Calculated properties

corundum (Al2O3) by r2SCAN (remark: on the structure from r²SCAN, of the electrons alone, at long wavelengths) → birefringence 0.00876; vs experiment: size of the birefringence = 0.008 (corundum, ruby and sapphire varieties)